MoTeS/PtSTe heterobilayer by r²SCAN+rVV10 => binding energy 16.9 meV/Å², spacing 3.52 Å, interface dipole 0.272 eV
Ta5Ag3 (#12) by WC => density of states within about 0.2 eV of the Fermi level 0.844 states/eV per atom
AsS2 (#2), p-type transport by r²SCAN + spin-orbit coupling => Seebeck coefficient at 600 K (doping 1e+18 per cm³) 719 μV/K, Seebeck coefficient at 600 K (doping 1e+19 per cm³) 521 μV/K, Seebeck coefficient at 600 K (doping 1e+20 per cm³) 324 μV/K, Seebeck coefficient at 600 K (doping 1e+21 per cm³) 137 μV/K
Hf2ZrB6 (#191) by DFT-r2SCAN => states at the Fermi level 0.083 per eV per atom
Y4GeBi2Te (#10), antimony-for-tellurium substitution (Sb_{Te}), 1 in 4 by DFT-r2SCAN => density of states within about 0.4 eV of the Fermi level 0.198 states/eV per atom
V2MoFe (#123), neutral carbon interstitial defect (C_{i}), 32-atom cell, from the pure elements by BEEF-vdW (remark: doubtful: it includes the strain energy of another functional's geometry) => defect formation energy -0.3 eV
Sr2Au6ZnAl (C2/m) by DFT-r2SCAN => electrons per atom (filled shells, Au 5d) 9.8, band centre from the Fermi level (filled shells, Au 5d) -4.78 eV, electrons per atom (filled shells, Zn 3d) 10, band centre from the Fermi level (filled shells, Zn 3d) -7.64 eV, electrons per atom (filled shells, Al 3p) 2.7, band centre from the Fermi level (filled shells, Al 3p) -3.46 eV
Sc2RuGa (P4/mmm) by DFT-r2SCAN => absorption of a small sphere in water (400 to 700 nm) 14 μm²/μm³, absorption of a small sphere in water (700 to 1350 nm) 5.7 μm²/μm³
MnGa2WO8 (#65) by r²SCAN+U => largest spin moment within a sphere 2.59 μB
ZrNb2MnFe4 (#160), double counting: fixed, bands: pbesol, kelvin: 600 by PBEsol+DMFT at 600 K with a fixed double counting => magnetic ions' share of the states at the poorer edge of the gap by DMFT, taken as 0 if there is no gap or a wide band sets it 0.00 %
MgPd6Cu2 (#136) by DFT-r2SCAN => mean Bader charge (Mg) 1.61 e, mean Bader charge (Pd) -0.32 e, mean Bader charge (Cu) 0.16 e
CuGaAl4 (#12) by DFT-r2SCAN => reflectance (450 nm) 82 %, reflectance (550 nm) 83 %, reflectance (633 nm) 82 %, reflectance (650 nm) 82 %